Calculated properties

Li2ZnO2 (space group R-3m, #166)
functional: r²SCAN
cell volume (hexagonal axes): 169.7 Å³
number of formula units Z: 3

FeCo15Ni4 (space group P4/mmm, #123)
functional: r²SCAN
cell volume: 215.8 Å³
number of formula units Z: 1

SmBiW2O9 (space group Pnma)
functional: PBE+D3
cell volume (Z = 4): 742.6 Å³

LiBC2O6 (space group C2)
functional: HSE06
cell volume (20 atoms): 219.2 Å³